Calculated properties

## AlCl₆KV (P3̄1c, trigonal)
r²SCAN+U+rVV10 shifted to the HSE06 gap results
onset of direct absorption at 1 per μm: 4.38 eV
calculated onset above band gap: 0.07 eV
onset of direct absorption at 10 per μm: 6.75 eV
direct absorption at 589 nm: 0.00 per μm
efficiency of an ideal solar cell 0.5 μm thick by direct absorption: 0.0 %